Calculated properties

| Crystal | Symmetry | experimental value | Theory | Remark | Result |
|---|---|---|---|---|---|
| Cs2TaCl6 | Fm-3m, No. 225 | - | r2SCAN+rVV10 and HSE06 | - | electronic dielectric constant 3.01; ionic contribution to the dielectric constant 2.27; refractive index (RI) 1.73; Δn 0.000; optical reflectivity at photon energies below E_g 0.072; α_e 25.5 Å³ per formula unit |
| RbCa2Nb3O10 | P4/mmm, No. 123 | - | DFT (r2SCAN) | has imaginary modes | electronic dielectric constant 4.19; refractive index (RI) 2.05; Δn 0.151; optical reflectivity at photon energies below E_g 0.118; α_e 28.3 Å³ per formula unit; highest polar longitudinal optical phonon frequency 932 cm^-1 |
| cubic CdF2 | - | electronic permittivity = 2.4 (fluorite) | revPBE | - | electronic dielectric constant 2.82 |
| W2MoS6 | P-6m2, No. 187 | - | hybrid DFT (HSE06) | - | electronic dielectric constant 10.1; refractive index (RI) 3.18; Δn 1.428; optical reflectivity at photon energies below E_g 0.272; α_e 30.2 Å³ per formula unit |
| Zn2SeS | P3m1, No. 156 | - | hybrid DFT (HSE06) | - | electronic dielectric constant 5.53; refractive index (RI) 2.35; Δn 0.021; optical reflectivity at photon energies below E_g 0.163; α_e 12.1 Å³ per formula unit |
| mullite-type Al5O6(BO3) | - | - | DFT (r2SCAN) | - | electronic dielectric constant 2.58; ionic contribution to the dielectric constant 3.90; refractive index (RI) 1.61; Δn 0.024; optical reflectivity at photon energies below E_g 0.054; α_e 13.5 Å³ per formula unit |
| Rb2NaTiF6 | Immm, No. 71 | - | r2SCAN+U and HSE06 | - | electronic dielectric constant 2.11; ionic contribution to the dielectric constant 4.42; refractive index (RI) 1.45; Δn 0.004; optical reflectivity at photon energies below E_g 0.034; α_e 9.88 Å³ per formula unit |
| BaCaGa4O8 | P-31m, No. 162 | - | hybrid DFT (HSE06) | - | electronic dielectric constant 3.20; refractive index (RI) 1.79; Δn 0.060; optical reflectivity at photon energies below E_g 0.080; α_e 19.4 Å³ per formula unit |